Calculated properties

AlIn4Sc5 (P4/mmm, No. 123) by r2SCAN meta-GGA -> bulk modulus 74 GPa
LuLaO2Te (I4mm, No. 107) by r2SCAN meta-GGA -> bulk modulus 80 GPa
GaAu4Ag4 (I4/mmm, No. 139) by r2SCAN meta-GGA -> bulk modulus 123 GPa
AuTa4C2P (P-6m2, No. 187) by PET-OMat-S (machine-learned potential) -> bulk modulus 212 GPa
Zn4KSbO7 (P63mc, No. 186) by r2SCAN meta-GGA -> bulk modulus 148 GPa
YFeRuSi2 (I-4m2) by r2SCAN meta-GGA -> bulk modulus 148 GPa
BaScBi2 (C2/m) by r²SCAN+rVV10 -> bulk modulus 38 GPa
AlZnAgPd (F-43m, No. 216), constrained to the PdAgZnIn lattice by DFT (PBEsol) -> bulk modulus 79 GPa